Q: What does r²SCAN+U give for FeCoF₄ (P2₁/c, no. 14)?
A: The Co root mean square displacement (1D RMSD) at 298 K is 0.082 Å, the Fe root mean square displacement (1D RMSD) at 298 K is 0.084 Å and the F root mean square displacement (1D RMSD) at 298 K is 0.110 Å.

Q: What does r2SCAN meta-GGA give for ZrCoSi (Pnma)?
A: The Zr root mean square displacement (1D RMSD) at 298 K is 0.063 Å, the Co root mean square displacement (1D RMSD) at 298 K is 0.066 Å and the Si root mean square displacement (1D RMSD) at 298 K is 0.066 Å.

Q: What does r2SCAN meta-GGA give for ZrMo2O8 (C2/c)?
A: The Zr root mean square displacement (1D RMSD) at 298 K is 0.065 Å, the Mo root mean square displacement (1D RMSD) at 298 K is 0.079 Å and the O root mean square displacement (1D RMSD) at 298 K is 0.107 Å.

Task: estimate the r²SCAN+rVV10 result for K2Se3 (Cmc21).
Answer: K root mean square displacement (1D RMSD) at 298 K 0.156 Å and Se root mean square displacement (1D RMSD) at 298 K 0.140 Å